First-principles data

AgF2MoO4P (P21/m, No. 11) by r2SCAN+rVV10 → magnetic moment 0.00 μB per formula unit
AlIn3N4 (Cm, No. 8) by r2SCAN+rVV10 → magnetic moment 0.00 μB per formula unit